Simulation summary

Task: estimate the DFT (r2SCAN) result for Mo₂PtTi₃ (#123).
Answer: abs. cross section per particle volume (small sphere in water, 400–700 nm) 13 μm²/μm³ and abs. cross section per particle volume (small sphere in water, 700–1350 nm) 3.6 μm²/μm³